Computed values

r²SCAN gives Ni3 Sn2 Ti2 (#160) an ε1 at 633 nm of 9.2 and an imaginary permittivity ε″ at 633 nm of 16.

r²SCAN gives Ca2 Mg1 Pd3 Sb4 (#115) an ε1 at 633 nm of 4.3 and an imaginary permittivity ε″ at 633 nm of 7.6.

r²SCAN gives ordered Ta0.75Nb0.25 (#123) an ε1 at 633 nm of -3.7 and an imaginary permittivity ε″ at 633 nm of 7.9.

r²SCAN predicts that La2 Ni3 Si2 (#14) has an ε1 at 633 nm of 0.22 and an imaginary permittivity ε″ at 633 nm of 19.

r²SCAN predicts that Sc2Fe3Ge (P63/mmc) has an ε1 at 633 nm of -1.7 and an imaginary permittivity ε″ at 633 nm of 24.

r²SCAN predicts that Al1 Zn5 Zr6 (#71) has an ε1 at 633 nm of 7.7 and an imaginary permittivity ε″ at 633 nm of 30.

r²SCAN predicts that Al6 Pt1 Si4 Tb2 (#166) has an ε1 at 633 nm of 7.1 and an imaginary permittivity ε″ at 633 nm of 25.

r²SCAN predicts that Mn1 Mo1 Nb1 Ta1 (#216) has an ε1 at 633 nm of 9.6 and an imaginary permittivity ε″ at 633 nm of 26.